Simulation summary

trigonal K3ErV2O8 / r²SCAN / in-plane (ab) hole effective mass: 3.2 m₀ / hole effective mass along c: 3.5 m₀
MnSc2O4 (space group Fd-3m) / HSE / calculated smallest direct gap: 4.39 eV
Ba2Hf3O8 (space group C2/m), K-for-Ba substitution (K_Ba) / DD-RSH-CAM / (+/0) level relative to the valence band maximum: 1.98 eV / (+/0) level's depth below the conduction band minimum: 5.28 eV / (0/-) level relative to the valence band maximum: 2.10 eV / (0/-) level's depth below the conduction band minimum: 5.16 eV
ordered ZnSe0.5S0.5 (space group R3m), hole transport / HSE06+SOC / highest power factor normalised by the relaxation time at 300 K: 6.0 ×10¹⁰ W/(m K² s) / highest power factor normalised by the relaxation time at 600 K: 20 ×10¹⁰ W/(m K² s) / highest power factor normalised by the relaxation time at 900 K: 40 ×10¹⁰ W/(m K² s)
ordered Cd0.25Zn0.75Te (space group R3m), neutral Cd-on-Te antisite defect (Cd_Te) (site 4 of 4), 32-atom cell / HSE / calculated width of the largest electronic gap close to EF: 0.462 eV
Gd3ScC (space group Pm-3m), on the lattice of Gd3ScO / PBEsol+SOC (remark: doubtful) / magnetic moment: 4.42 μ_B/atom
Li7Mn5O12 (space group P2/m) / optB86b-vdW / density of states within about 0.4 eV of the Fermi energy: 0.286 states/eV per atom / spin polarization P close to the Fermi level: -98.61 % / largest local magnetic moment (spin contribution): 2.330 Bohr magnetons
NdCuOSe (space group P4/nmm) / r²SCAN / mean atoms-in-molecules (AIM) basin volume for Nd: 17.5 Å3 / mean atoms-in-molecules (AIM) basin volume for Cu: 13.6 Å3 / mean atoms-in-molecules (AIM) basin volume for O: 12.9 Å3 / mean atoms-in-molecules (AIM) basin volume for Se: 26.2 Å3
C5H15NO7P2 (space group P-1) / HSE / calculated smallest direct gap: 7.90 eV / calculated band-gap energy (incl. SOC): 7.78 eV
La2GaAlO6 (space group R-3) / r²SCAN / E_form: -3.29 eV per atom
YSc2Ga6 (space group P6/mmm) / r²SCAN / worst-axis ρ0λ: 16.7 ×10⁻¹⁶ Ω m²
C12H24Ca2CoN6O24 (space group P-1) / r2SCAN+U+rVV10 / stiffness matrix element C44: 11.3 GPa / stiffness matrix element C55: 15.2 GPa / stiffness matrix element C66: 15.2 GPa / stiffness matrix element C14: -2.2 GPa / stiffness matrix element C15: -0.8 GPa / stiffness matrix element C16: 6.9 GPa
B2PSb (space group R3m), at 8 GPa / HSE / calculated energy gap: 0.84 eV
amorphous aluminum scandium oxide (Sc/(Al+Sc) = 0.34) / r2SCAN with HSE06's shift (remark: a learned potential made the glass) / calculated Tauc optical gap: 5.883 eV / refractive index (633 nm): 1.830
rhombohedral KLuS2 (0001)/TiO2 (101) [I41/amd] stack / r2SCAN+rVV10 / work of separation: 0.423 J m⁻² / closest atomic contact across the interface: 2.76 Å / interface dipole (ID): -3.47 eV
CsMnInBr4 (space group P21/m) / r2SCAN+U+rVV10 / conduction-band effective mass: 0.91 m₀
MnP-type PtGe, (001) facet / r²SCAN / electron work function: 4.76 eV
Cu(NH3)2CO3 (space group P21/c) / r2SCAN+rVV10 / shear modulus: 14.1 GPa / Young's modulus of elasticity: 36.6 GPa / transverse contraction ratio: 0.30 / mass density: 2.49 g/cm³ / bulk modulus (K): 29.6 GPa / elastic anisotropy (universal index): 0.62
Ta3W3Ti2 (space group Immm) / SG4 / density of states within about 0.2 eV of the Fermi energy: 1.079 states/eV per atom
cubic BaSnO3 (space group Pm-3m) / B3LYP / E_form: -2.28 eV per atom
Zr3Cu4Si6 (space group I4/mmm) / r²SCAN / shear modulus: 94.0 GPa / Young's modulus of elasticity: 231 GPa / transverse contraction ratio: 0.23 / mass density: 5.95 g/cm³ / bulk modulus (K): 141 GPa / elastic anisotropy (universal index): 0.27
Rb2Na4Co2O5 (space group P42/mnm) / r2SCAN+U / hull distance: 0.0 meV per atom / mass density: 3.64 g/cm³
Sr2Ag2AsPO8 (space group Amm2), -1% uniaxial strain along [010] / HSE06+BSE / Eb (lowest direct exciton): 0.872 eV / refractive index n at 589 nm with electron-hole interaction: 1.867
Ca2In3Sn3 (space group Pmmm) / r²SCAN / 5s orbital population per In atom (occupied states): 1.4 / occupied In 5s band center relative to the Fermi level: -5.00 eV / 5p orbital population per In atom (occupied states): 2.1 / occupied In 5p band center relative to the Fermi level: -3.09 eV / 5s orbital population per Sn atom (occupied states): 1.6 / occupied Sn 5s band center relative to the Fermi level: -6.85 eV